Calculated properties

We ran r2SCAN on tetragonal Au<sub>5</sub>Zn<sub>3</sub> (P4/mmm) (under biaxial strain of +0.5% in the (001) plane) and found that its out-of-plane strain normal to (001) is -0.723 %.